SrHfGe2O7 in C2
functional: r²SCAN
upper bound on the polarization switching barrier: 442 meV atom⁻¹
intrinsic coercive field Ec (upper bound): 133 MV/cm
excess energy of the non-polar reference phase over the polar crystal: 442 meV atom⁻¹